Calculated properties

| Compound | Space group | Theory | Result |
|---|---|---|---|
| CaAu₃Al₇ | R-3c, rhombohedral | r2SCAN | elastic tensor component C11 150 GPa; elastic tensor component C12 76.2 GPa; elastic tensor component C13 63.3 GPa; elastic tensor component C33 210 GPa; elastic tensor component C44 56.6 GPa; elastic tensor component C14 -5.2 GPa |
| FeRu₅ | Amm2, orthorhombic | r2SCAN | elastic tensor component C11 581 GPa; elastic tensor component C12 156 GPa; elastic tensor component C13 175 GPa; elastic tensor component C22 531 GPa; elastic tensor component C23 179 GPa; elastic tensor component C33 513 GPa |
| Gd₃Lu₁₃O₂₄ | C2, monoclinic | r²SCAN and HSE06 | elastic tensor component C11 258 GPa; elastic tensor component C12 118 GPa; elastic tensor component C13 98.8 GPa; elastic tensor component C22 238 GPa; elastic tensor component C23 120 GPa; elastic tensor component C33 259 GPa |
| Sc₆SeS₅ | C2/m, monoclinic | r2SCAN | elastic tensor component C46 31.9 GPa |
| CaBiO₃ | R3, rhombohedral | r2SCAN | elastic tensor component C15 -2.9 GPa |
| Ca₄Pt₃Ag | R-3m, rhombohedral | r2SCAN | elastic tensor component C11 109 GPa; elastic tensor component C12 50.6 GPa; elastic tensor component C13 45.2 GPa; elastic tensor component C33 114 GPa; elastic tensor component C44 28.0 GPa; elastic tensor component C14 -2.1 GPa |
| Zr₄O₅N₂ | P1, triclinic | r2SCAN | elastic tensor component C24 0.5 GPa; elastic tensor component C25 -0.2 GPa; elastic tensor component C26 28.7 GPa; elastic tensor component C34 -0.2 GPa; elastic tensor component C35 0.5 GPa; elastic tensor component C36 -32.7 GPa |
| La4NiAg | P21/m | r2SCAN | elastic tensor component C44 14.4 GPa; elastic tensor component C55 14.6 GPa; elastic tensor component C66 13.9 GPa; elastic tensor component C15 -9.5 GPa; elastic tensor component C25 -2.1 GPa; elastic tensor component C35 -1.0 GPa |